1. orthorhombic CdBeSe$_{2}$ (Pmc2$_{1}$): r²SCAN specific isochoric heat capacity c$_{v}$ at T = 298 K 0.319 J/(g K)
2. trigonal Ba$_{2}$SnTe$_{3}$ (P-3m1): r2SCAN+rVV10 specific isochoric heat capacity c$_{v}$ at T = 298 K 0.190 J/(g K)